r²SCAN + spin-orbit coupling predicts that electron carriers in BaSrGeO4 (P212121, orthorhombic) has a largest ratio of power factor to scattering time at 300 K of 2.6 ×10¹⁰ W/(m K² s), a largest ratio of power factor to scattering time at 600 K of 7.2 ×10¹⁰ W/(m K² s) and a largest ratio of power factor to scattering time at 900 K of 13 ×10¹⁰ W/(m K² s).